Computed values

| Compound | Method | Unit cell volume [Å³] | Number of formula units Z |
|---|---|---|---|
| γ-silver tungstate | r²SCAN0 | 815.4 | 8 |